Al3Zn5Dy [I4/mmm] | r2SCAN | electronic density of states at the Fermi level N(E_F) 0.21 per eV per atom
Ga3Ti4 [P6_3/m] | r2SCAN | electronic density of states at the Fermi level N(E_F) 0.58 per eV per atom
Y2Co3Si [R-3m] | r2SCAN | electronic density of states at the Fermi level N(E_F) 0.43 per eV per atom
Y6C2TeSe3 [C2/m] | r2SCAN | electronic density of states at the Fermi level N(E_F) 0.36 per eV per atom
Rh9Ir2Cu [P4/mmm] | r2SCAN | electronic density of states at the Fermi level N(E_F) 1.13 per eV per atom
Al5RuLa [P4/mmm] | r2SCAN | electronic density of states at the Fermi level N(E_F) 0.33 per eV per atom
Pd3CaB [P2_1/m] | r2SCAN | electronic density of states at the Fermi level N(E_F) 0.23 per eV per atom
Pd3ScCa2 [P4/mmm] | r2SCAN | electronic density of states at the Fermi level N(E_F) 0.52 per eV per atom
CuRhZr4 [P4/mmm] | r2SCAN | electronic density of states at the Fermi level N(E_F) 0.61 per eV per atom
La2MgPd2 [P4/mbm] | r2SCAN | electronic density of states at the Fermi level N(E_F) 0.66 per eV per atom
La2Ga3Si [Fmmm] | r2SCAN | electronic density of states at the Fermi level N(E_F) 0.37 per eV per atom
TiMg [Cmme] | r2SCAN | electronic density of states at the Fermi level N(E_F) 0.50 per eV per atom
AgMo2Hf3 [P4/mmm] | r2SCAN | electronic density of states at the Fermi level N(E_F) 0.82 per eV per atom
Fe3PtSb8 [P2/m] | r2SCAN | electronic density of states at the Fermi level N(E_F) 0.22 per eV per atom
CuPdFe [C2/m] | r2SCAN | electronic density of states at the Fermi level N(E_F) 0.47 per eV per atom
MnZn2CuSe4 [I-42m] | r2SCAN | electronic density of states at the Fermi level N(E_F) 0.34 per eV per atom
La3Au4Ge2 [C2/m] | r2SCAN | electronic density of states at the Fermi level N(E_F) 0.24 per eV per atom
AlAg [P-6m2] | r2SCAN | electronic density of states at the Fermi level N(E_F) 0.22 per eV per atom
Y6Sb5S [C2/m] | r2SCAN+rVV10 | electronic density of states at the Fermi level N(E_F) 0.19 per eV per atom
Sn6Te5S [C2/m] | r2SCAN+rVV10 | electronic density of states at the Fermi level N(E_F) 0.006 per eV per atom
NiSc2Si [Amm2] | r2SCAN | electronic density of states at the Fermi level N(E_F) 0.52 per eV per atom
MoTiHf [Amm2] | r2SCAN | electronic density of states at the Fermi level N(E_F) 1.20 per eV per atom
Fe4CoSiB2 [I4/mcm] | r2SCAN | electronic density of states at the Fermi level N(E_F) 0.73 per eV per atom
Ga4Pt5La2 [Fmmm] | r2SCAN | electronic density of states at the Fermi level N(E_F) 0.43 per eV per atom